Computed values

With r²SCAN+rVV10, we obtain for monoclinic C6H8CdN10O4 (C2/c) an elastic constant C44 of 7.2 GPa, an elastic constant C55 of 12.6 GPa, an elastic constant C66 of 6.3 GPa, an elastic constant C15 of 12.4 GPa, an elastic constant C25 of -0.4 GPa and an elastic constant C35 of -0.2 GPa. Calculations on orthorhombic GaRhYLa (Amm2) with DFT-r2SCAN yield an elastic constant C44 of 33.0 GPa, an elastic constant C55 of 33.4 GPa and an elastic constant C66 of 23.5 GPa. Calculations on tetragonal BiCo2Y5 (I4/mcm) with DFT-r2SCAN yield an elastic constant C11 of 85.8 GPa, an elastic constant C12 of 38.7 GPa, an elastic constant C13 of 46.9 GPa, an elastic constant C33 of 68.7 GPa, an elastic constant C44 of 36.7 GPa and an elastic constant C66 of 25.1 GPa. Calculations on monoclinic Cu2TeS3 (Cc) with DFT-r2SCAN yield an elastic constant C44 of 23.5 GPa, an elastic constant C55 of 9.4 GPa, an elastic constant C66 of 33.4 GPa, an elastic constant C15 of 4.6 GPa, an elastic constant C25 of -4.1 GPa and an elastic constant C35 of -7.0 GPa. With DFT-r2SCAN, we obtain for tetragonal Fe4V5P4 (I4/m) an elastic constant C11 of 311 GPa, an elastic constant C12 of 102 GPa, an elastic constant C13 of 154 GPa, an elastic constant C33 of 302 GPa, an elastic constant C44 of 134 GPa and an elastic constant C66 of 90.1 GPa. Calculations on rhombohedral CoMn3Si4 (R3) with DFT-r2SCAN yield an elastic constant C15 of -4.8 GPa. Calculations on monoclinic In3Cu2Sr3 (C2/m) with DFT-r2SCAN yield an elastic constant C11 of 58.4 GPa, an elastic constant C12 of 42.8 GPa, an elastic constant C13 of 11.3 GPa, an elastic constant C22 of 58.8 GPa, an elastic constant C23 of 25.3 GPa and an elastic constant C33 of 59.6 GPa. Calculations on monoclinic Sr2GeSe2S2 (P2_1/m) with r²SCAN+rVV10 yield an elastic constant C44 of 20.6 GPa, an elastic constant C55 of 28.4 GPa, an elastic constant C66 of 12.5 GPa, an elastic constant C15 of -12.2 GPa, an elastic constant C25 of 1.4 GPa and an elastic constant C35 of 8.1 GPa. With DFT-r2SCAN, we obtain for Cu2GaAlS4 (I-4) an elastic constant C16 of 0.3 GPa. With r²SCAN+rVV10, we obtain for rhombohedral yttrium dichloride (R3m) an elastic constant C11 of 86.0 GPa, an elastic constant C12 of 26.6 GPa, an elastic constant C13 of 8.2 GPa, an elastic constant C33 of 29.9 GPa, an elastic constant C44 of 7.6 GPa and an elastic constant C14 of 1.8 GPa. With DFT-r2SCAN, we obtain for orthorhombic PbCaSr (Pnma) an elastic constant C44 of 24.2 GPa, an elastic constant C55 of 18.9 GPa and an elastic constant C66 of 26.1 GPa. With DFT-r2SCAN, we obtain for SrCaCu2Si2 (P-3m1) an elastic constant C11 of 121 GPa, an elastic constant C12 of 69.5 GPa, an elastic constant C13 of 35.6 GPa, an elastic constant C33 of 91.1 GPa, an elastic constant C44 of 36.1 GPa and an elastic constant C14 of 2.2 GPa. With DFT-r2SCAN, we obtain for monoclinic Pd3IrZr4 (Pm) an elastic constant C44 of 60.1 GPa, an elastic constant C55 of 27.8 GPa, an elastic constant C66 of 60.0 GPa, an elastic constant C15 of -2.2 GPa, an elastic constant C25 of -1.1 GPa and an elastic constant C35 of -1.7 GPa. With DFT-r2SCAN, we obtain for monoclinic thallium zinc phosphate (P2_1) an elastic constant C11 of 68.0 GPa, an elastic constant C12 of 35.5 GPa, an elastic constant C13 of 39.3 GPa, an elastic constant C22 of 94.2 GPa, an elastic constant C23 of 35.1 GPa and an elastic constant C33 of 52.2 GPa. Calculations on tetragonal Au3Mg4Ge (P4/mmm) with DFT-r2SCAN yield an elastic constant C11 of 102 GPa, an elastic constant C12 of 70.1 GPa, an elastic constant C13 of 73.1 GPa, an elastic constant C33 of 93.5 GPa, an elastic constant C44 of 36.3 GPa and an elastic constant C66 of 42.1 GPa. With DFT-r2SCAN, we obtain for monoclinic HfGd2O5 (C2/c) an elastic constant C46 of 12.7 GPa.